First-principles data

According to r2SCAN, TiRhCo<sub>2</sub> (P4/mmm, tetragonal) (remark: doubtful: a missing or small moment may come from starting with too little spin, or none) has a unit cell volume (4 atoms) of 48.53 Å³. According to PBEsol, NaI (Fm-3m, cubic) has a unit cell volume (8 atoms) of 262.1 Å³. According to r2SCAN+rVV10, Hf<sub>4</sub>NiPd<sub>7</sub>Sn<sub>4</sub> (P-43m, cubic) has a unit cell volume of 274.3 Å³ and a number of atoms in the cell of 16. According to r2SCAN, Pt3Al (P4/mbm) has a unit cell volume of 235.8 Å³ and a number of formula units Z of 4. According to HSE06, Cd<sub>4</sub>HgSeTe<sub>4</sub> (Imm2, orthorhombic) has a unit cell volume of 681.1 Å³ and a number of formula units Z of 2. At the PET-OMAD-S (machine-learned potential) level, CaAgP (P6<sub>3</sub>/mmc, hexagonal) shows a unit cell volume (6 atoms) of 120.7 Å³. According to r2SCAN+rVV10, Ga<sub>3</sub>Al<sub>6</sub>Sb<sub>5</sub>As<sub>4</sub> (Imm2, orthorhombic) has a unit cell volume (36 atoms) of 933.5 Å³ and a volume per atom of 25.93 Å³. According to PBEsol, Ti2Co3Cu3 (Fmmm) has a unit cell volume (32 atoms) of 369.7 Å³ and a volume per atom of 11.55 Å³.